Simulation summary

* ordered Hg0.5Cd0.5Se [I-42d, #122]: r2SCAN+rVV10 shifted to the HSE06 gap refractive index at long wavelengths 2.93, electronic permittivity 8.58, refractive index at 589 nm 2.88, birefringence at long wavelengths 0.001, birefringence at 589 nm 0.001, onset of direct absorption at 1 per μm 0.69 eV